| compound | space group | system | method | result |
|---|---|---|---|---|
| Ba$_2$GaAl$_4$Si$_3$ (barium gallium aluminum silicide) | P$\bar{4}$m2 | neutral Ga on the Al site (site 2 of 3), calculated in a cell of 30 atoms | HSE06 | density of states within about 0.4 eV of the Fermi level 0.290 states/eV per atom |
| Ta$_2$Sn$_3$S$_2$Se$_8$ | P3m1 | - | vdW-DF3-opt1 | density of states within about 0.4 eV of the Fermi level 0.316 states/eV per atom |
| ZrVPt$_6$ intermetallic | P4/mmm | neutral Pt vacancy (next to 8 Pt, 2 V and 2 Zr), calculated in a cell of 32 atoms | r2SCAN | density of states within about 0.4 eV of the Fermi level 0.575 states/eV per atom; spin polarisation near the Fermi level 46.24 %; net spin moment of the cell 6.397 μB; largest spin moment on one atom 1.853 μB |
| L10 NbIr | - | - | SCAN | density of states within about 0.4 eV of the Fermi level 0.796 states/eV per atom |
| FeB-type TiSi | Pnma | Cd substituting for Si, 1 in 16 | r2SCAN | density of states within about 0.4 eV of the Fermi level 0.446 states/eV per atom |
| SrAuAg | Pnma | - | HISS | density of states within about 0.4 eV of the Fermi level 0.289 states/eV per atom |
| LiBa$_3$Ta$_2$O$_9$ (lithium barium tantalum oxide) | P$\bar{3}$m1 | Nb substituting for Ta, 1/6 substitution | r2SCAN | density of states within about 0.4 eV of the Fermi level 0.638 states/eV per atom |
| IrGe4 | P3121 | Cd substituting for Ge (site 2 of 3), 1 in 24 | AM05 | density of states within about 0.4 eV of the Fermi level 0.287 states/eV per atom |